First-principles data

## CuHfNaS2Se (Cmcm, #63)
DFT-r2SCAN results
shortest Cu–S bond length: 2.26 Å
shortest Cu–Se bond length: 2.42 Å
shortest Hf–S bond length: 2.56 Å
shortest Na–Se bond length: 3.00 Å

## BaP2Pt (Cm, #8)
DFT-r2SCAN results
closest P–P contact distance: 2.22 Å
shortest Pt–P bond length: 2.39 Å
shortest Ba–P bond length: 3.14 Å

## Co4Fe3Mn (P4/mmm, #123)
DFT-r2SCAN results
shortest Fe–Co bond length: 2.45 Å
shortest Mn–Co bond length: 2.48 Å

## CoPdZr2 (C2/m, #12)
DFT-r2SCAN results
shortest Zr–Co bond length: 2.62 Å
shortest Zr–Pd bond length: 2.81 Å

## Y3Mg2Ir3Zn (Amm2)
DFT-r2SCAN results
shortest Ir–Zn bond length: 2.62 Å
shortest Mg–Ir bond length: 2.68 Å
shortest Y–Ir bond length: 2.88 Å

## Au2Zn4Zr3 (C2/m, #12)
DFT-r2SCAN results
closest Zn–Zn contact distance: 2.54 Å
shortest Au–Zn bond length: 2.62 Å
shortest Zr–Zn bond length: 2.92 Å

## AgAsSe2 (R-3, #148)
r2SCAN+rVV10 results
shortest As–Se bond length: 2.39 Å
shortest Ag–Se bond length: 2.68 Å

## BCo3La (Imma, #74)
DFT-r2SCAN results
shortest Co–B bond length: 2.06 Å
shortest La–B bond length: 2.88 Å